Computed values

isotropic Eliashberg theory in r²SCAN run on trigonal CuNb2CS2 (space group P3m1, trigonal) finished: Tc from the isotropic Eliashberg equations using r2SCAN with any SOC correction applied = 3.2 K